Calculated properties

At the r²SCAN with HSE06 band edges level, nitrogen incorporated on the oxygen sublattice (N_{O}) in Ca₂Al₂O₅ in Fmmm, no. 69 (16n site at (0.22, 0, 0.11)) shows a transition level ε(+/0) measured from the VBM of 0.74 eV, a donor ionization energy (+/0) of 4.42 eV, an acceptor ionization energy (0/−) of 2.08 eV and a transition level ε(0/−) measured down from the CBM of 3.08 eV.
According to r²SCAN+rVV10 with HSE06 band edges, oxygen incorporated on the tellurium sublattice (O_{Te}) in α-As₂Te₃ in C2/m, no. 12 (Wyckoff site 4i, x = 0.28, y = 0, z = 0.34) (remark: further charges may be stable) has a transition level ε(0/2−) measured from the VBM of 0.64 eV and a transition level ε(0/2−) measured down from the CBM of 0.12 eV.
At the r²SCAN with HSE06 band edges level, lithium incorporated on the zinc sublattice (Li_{Zn}) in Mg₅ZnO₆ in C2/m, no. 12 (remark: further charges may be stable) shows an acceptor ionization energy (0/−) of 0.75 eV and a transition level ε(0/−) measured down from the CBM of 4.75 eV.
At the r²SCAN+rVV10 with HSE06 band edges level, a selenium vacancy defect (Vac_{Se}) in GeSb₂Se₄ in R3̄m, no. 166 (Wyckoff position 6c at (0, 0, 0.13)) (remark: further charges may be stable) shows a transition level ε(2+/0) measured from the VBM of 0.25 eV and a transition level ε(2+/0) measured down from the CBM of 0.16 eV.
According to DD-RSH-CAM, an interstitial hydrogen atom (Hᵢ) in Lu(SeO₃)F in P2₁/m, no. 11 has a transition level ε(+/0) measured from the VBM of 4.17 eV, a donor ionization energy (+/0) of 3.31 eV, an acceptor ionization energy (0/−) of 4.56 eV and a transition level ε(0/−) measured down from the CBM of 2.93 eV.
At the HSE06 level, B on Si's site next to interstitial Ni in diamond cubic Si in Fd-3m shows an acceptor ionization energy (0/−) of 0.52 eV and a transition level ε(0/−) measured down from the CBM of 0.62 eV.
According to r²SCAN+rVV10 with HSE06 band edges, interstitial Bi in BiCuO2 in P21/m (remark: further charges may be stable) has a transition level ε(3+/+) measured from the VBM of 0.78 eV, a transition level ε(3+/+) measured down from the CBM of 1.05 eV, a transition level ε(+/−) measured from the VBM of 1.48 eV and a transition level ε(+/−) measured down from the CBM of 0.35 eV.
According to r²SCAN+rVV10 with HSE06 band edges, S vacancy in Sn2TeS3 in C2/m (site 8j at 0.22 0.25 0.67) (remark: further charges may be stable) has a transition level ε(2+/+) measured from the VBM of 0.68 eV, a transition level ε(2+/+) measured down from the CBM of 0.37 eV, a transition level ε(+/0) measured from the VBM of 0.83 eV and a donor ionization energy (+/0) of 0.23 eV.
According to HSE06, nitrogen incorporated on the oxygen sublattice (N_{O}) in MgZn₂(AsO₄)₂ in P2₁/c, no. 14 (atomic position 4e: 0.21, 0.57, 0.14) (remark: further charges may be stable) has an acceptor ionization energy (0/−) of 2.77 eV and a transition level ε(0/−) measured down from the CBM of 2.12 eV.
According to HSE06, antimony incorporated on the tellurium sublattice (Sb_{Te}) in In₂TeSe₄ in I4/m, no. 87 has a transition level ε(+/0) measured from the VBM of 1.14 eV, a donor ionization energy (+/0) of 0.92 eV, an acceptor ionization energy (0/−) of 1.78 eV and a transition level ε(0/−) measured down from the CBM of 0.27 eV.
According to DD-RSH-CAM, carbon incorporated on the nitrogen sublattice (C_{N}) in L-Mg₂NF has a transition level ε(+/0) measured from the VBM of 1.68 eV, a donor ionization energy (+/0) of 3.20 eV, an acceptor ionization energy (0/−) of 2.57 eV and a transition level ε(0/−) measured down from the CBM of 2.32 eV.
According to r²SCAN+rVV10 with HSE06 band edges, S on O's site in Te4O9 in R-3 (site 18f at 0.03 0.18 0.9) (remark: further charges may be stable) has a transition level ε(4+/0) measured from the VBM of 1.31 eV and a transition level ε(4+/0) measured down from the CBM of 2.26 eV.
According to DD-RSH-CAM, a selenium vacancy defect (Vac_{Se}) in MgCdSe₂ in R3m, no. 160 (site 3a: 0 0 0.88) has a transition level ε(2+/0) measured from the VBM of 1.71 eV and a transition level ε(2+/0) measured down from the CBM of 1.31 eV.
At the HSE06 level, aluminum incorporated on the hafnium sublattice (Al_{Hf}) in Ruddlesden-Popper Sr₂HfO₄ in I4/mmm, no. 139 (remark: further charges may be stable; The perfect crystal gains by a distortion that a defect or a carrier set off in another calculation, so it is probably unstable at 0 K, and these numbers are for the undistorted form) shows a transition level ε(+/0) measured from the VBM of 0.25 eV, a donor ionization energy (+/0) of 5.01 eV, an acceptor ionization energy (0/−) of 0.80 eV and a transition level ε(0/−) measured down from the CBM of 4.47 eV.
At the r²SCAN with HSE06 band edges level, niobium incorporated on the hafnium sublattice (Nb_{Hf}) in HfS₂ in Fd3̄m, no. 227 shows a transition level ε(+/0) measured from the VBM of 1.08 eV and a donor ionization energy (+/0) of 0.35 eV.
At the DD-RSH-CAM level, a sodium antisite on the lead site (Na_{Pb}) in NaPbB₅O₉ in P2₁/c, no. 14 (remark: further charges may be stable) shows an acceptor ionization energy (0/−) of 2.48 eV and a transition level ε(0/−) measured down from the CBM of 5.37 eV.
At the r²SCAN with HSE06 band edges level, nitrogen incorporated on the oxygen sublattice (N_{O}) in thoreaulite (SnTa₂O₆) (8f site at (0.22, 0.06, 0.35)) (remark: further charges may be stable) shows an acceptor ionization energy (0/−) of 0.58 eV and a transition level ε(0/−) measured down from the CBM of 2.46 eV.
According to r²SCAN with HSE06 band edges, N on Se's site in Ba2B4Se13 in P21/c (site 4e at 0.09 0.12 0.49) has an acceptor ionization energy (0/−) of 0.95 eV and a transition level ε(0/−) measured down from the CBM of 1.29 eV.
According to HSE06, an antimony self-interstitial (Sbᵢ) in Li₃DySb₂ in P3̄m1, no. 164 (remark: further charges may be stable; 4f levels left out) has an acceptor ionization energy (0/−) of 0.00 eV and a transition level ε(0/−) measured down from the CBM of 0.12 eV.
According to HSE06, carbon incorporated on the nitrogen sublattice (C_{N}) in MgGeN₂ in I4̄2d, no. 122 has a transition level ε(3+/+) measured from the VBM of 0.50 eV, a transition level ε(3+/+) measured down from the CBM of 3.46 eV, a transition level ε(+/0) measured from the VBM of 0.51 eV, a donor ionization energy (+/0) of 3.45 eV, an acceptor ionization energy (0/−) of 2.01 eV and a transition level ε(0/−) measured down from the CBM of 1.95 eV.
According to r²SCAN with HSE06 band edges, Cu vacancy in LiCuO in I4/mmm (remark: further charges may be stable) has an acceptor ionization energy (0/−) of 0.37 eV and a transition level ε(0/−) measured down from the CBM of 1.92 eV.
At the HSE06 level, Pm on Zn's site in ZnGa2SiAs4 in I-42m (remark: 4f levels left out) shows a transition level ε(+/0) measured from the VBM of 1.68 eV and a donor ionization energy (+/0) of 0.00 eV.
At the HSE06 level, a potassium antisite on the strontium site (K_{Sr}) in K₂SrP₄O₁₂ in I4̄, no. 82 (remark: further charges may be stable) shows an acceptor ionization energy (0/−) of 0.80 eV and a transition level ε(0/−) measured down from the CBM of 6.85 eV.
At the HSE06 level, a bismuth antisite on the yttrium site (Bi_{Y}) in Y₃BiO₇ in P1̄, no. 2 (Wyckoff site 2i, x = 0.46, y = 0.99, z = 0.25) (remark: further charges may be stable) shows a transition level ε(2+/+) measured from the VBM of 1.55 eV, a transition level ε(2+/+) measured down from the CBM of 1.50 eV, a transition level ε(+/0) measured from the VBM of 1.58 eV and a donor ionization energy (+/0) of 1.47 eV.